Simulation summary

[r²SCAN] tetragonal Ca₄₇CrSn₁₆O₁₆ (space group I4/mmm, No. 139) (remark: the magnetic order is undecided): net magnetic moment = 4.09 μB per formula unit